DFT results

Calculations on Cu2GeS3 (Imm2) (+2.4% uniaxial strain along [001]) with DFT-r2SCAN yield an E_strain of 1.880 meV/atom and a tension-positive uniaxial stress of 1.427 GPa. Calculations on orthorhombic perovskite potassium metaniobate (-2.4% equibiaxial strain in (001)) with DFT-r2SCAN yield an E_strain of 16.76 meV/atom and a mean in-plane normal stress in the tension-positive convention of -8.790 GPa. Calculations on SrMgAl4 (P6/mmm, #191) (+2% strain along [11-20], no Poisson relaxation) with SCAN (remark: doubtful: the k-mesh, or the interpolation on it, may be too coarse) yield an E_strain of 2.049 meV/atom and a tension-positive uniaxial stress of 1.401 GPa. Calculations on SnSb2S2Te2 (R3m) (+2.4% uniaxial strain along [1-100]) with rVV10 yield an E_strain of 2.200 meV/atom and a tension-positive uniaxial stress of 0.877 GPa. Calculations on barium indium oxide (Ba2In2O5) (Ima2, #46) (+2% biaxial strain parallel to (001), zero out-of-plane strain) with MS-B86bl yield an E_strain of 8.156 meV/atom and a mean in-plane normal stress in the tension-positive convention of 3.985 GPa. With SevenNet-0 (machine-learned potential), we obtain for CsZn2BO3Cl2 (R32) (-1% biaxial strain in the (0001) plane) an E_strain of 1.238 meV/atom and a mean in-plane normal stress in the tension-positive convention of -0.823 GPa. With SevenNet-l3i5 (machine-learned potential), we obtain for Sc2Fe2CoAl (C2/m) (+1% biaxial strain in the (100) plane) an E_strain of 1.364 meV/atom and a mean in-plane normal stress in the tension-positive convention of 1.484 GPa. Calculations on SrCaYAgSe4 (P2/m, #10) (-1.6% equibiaxial strain in (001)) with DFT-PBEsol yield an E_strain of 3.705 meV/atom and a mean in-plane normal stress in the tension-positive convention of -1.491 GPa. With DFT (LDA), we obtain for Ba3SrO4 (Pm-3m, #221) (+3% shear deformation between [110] and [001]) an E_strain of 2.109 meV/atom and a shearing stress (τ) of 1.164 GPa. With PET-MAD-S 1.6+D3(BJ) (machine-learned potential), we obtain for FrLiHgS2 (I-4m2, #119) (+0.75% shear deformation between [110] and [001]) an E_strain of 0.054 meV/atom and a shearing stress (τ) of 0.110 GPa. Calculations on ZrPtGa (P63/mmc, #194) (ε_[11-20] = +1.5%, uniaxial) with DFT-r2SCAN (remark: doubtful) yield an E_strain of 2.677 meV/atom. With DFT-r2SCAN, we obtain for Fe2GaV (Fm-3m) (-2.25% biaxial strain in the (001) plane) (remark: doubtful) an E_strain of 17.22 meV/atom.